Simulation summary

Compound, Symmetry, Functional, Resistivity times mean free path along worst axis [×10⁻¹⁶ Ω m²]
LaScAg, #129, DFT (r2SCAN), 19.5